Simulation summary

## Na3Sr(BO3)2 [P-3m1]
DFT (r2SCAN) results
site moments (O): 0.12 μB

## C20H28CoN4O12 [P-1]
r2SCAN+rVV10 results
site moments (Co): 2.61 μB

## Cr3MnCu2O8 [R-3m]
r2SCAN+U results
site moments (Cu): -0.35 μB
site moments (Mn): 2.85 μB
site moments (Cr): 2.42 μB

## RhLa6O12 [R-3]
DFT (r2SCAN) results
site moments (Rh): 1.31 μB

## BaPdSbO6 [P312]
DFT (r2SCAN) results
site moments (Pd): 0.25 μB
site moments (O): 0.11 μB

## PuIn2RbBr6 [R3]
r2SCAN+U results
site moments (Pu): 4.81 μB

## Cr4GeSe8 [R-3m]
DFT (r2SCAN) results
site moments (Ge): -0.03 μB

## Au5Pd5Ni2 [C2/m]
DFT (r2SCAN) results
site moments (Ni): 1.10 μB